First-principles data

Compound, Functional, Result
P63/mmc AuSn(0001) on R-3c LaAlO3(01-12), r²SCAN+rVV10, shortest nearest-neighbour distance across the interface 2.05 Å
film of Ir (110) on LaAsTe (001), r²SCAN+rVV10, shortest nearest-neighbour distance across the interface 2.48 Å; dipole potential step across the interface 1.33 eV
film of Sr₂Nb₅O₉ (001) on Xe (100), r²SCAN+rVV10, shortest nearest-neighbour distance across the interface 3.14 Å; dipole potential step across the interface 0.97 eV
film of Ta (111) on BaNb₂O₆ (021), r²SCAN+rVV10, shortest nearest-neighbour distance across the interface 1.95 Å; dipole potential step across the interface 0.889 eV
film of Bi₂Ir₂O₇ (100) on In₂O₃ (100), r²SCAN+rVV10, shortest nearest-neighbour distance across the interface 2.04 Å
film of Ni₃S₂ (011̄2) on CsCl (110), r²SCAN+rVV10, shortest nearest-neighbour distance across the interface 2.31 Å; dipole potential step across the interface 2.59 eV
film of TaB₂ (0001) on hexagonal GaN (101̄0), r²SCAN+rVV10, shortest nearest-neighbour distance across the interface 2.07 Å; dipole potential step across the interface 0.55 eV
Fm-3m PtSn2(110) on P-4m2 HgCdTe2(100) [zincblende (110)], r²SCAN+rVV10, shortest nearest-neighbour distance across the interface 2.76 Å; dipole potential step across the interface -0.10 eV